Computed values

Ag1 Eu1 Pt4 (F-43m, No. 216) by r2SCAN meta-GGA → average volume per atom 18.2 Å^3/atom
Ce1 Cu2 Si2 Y1 (P-3m1, No. 164) by r2SCAN meta-GGA → average volume per atom 19.5 Å^3/atom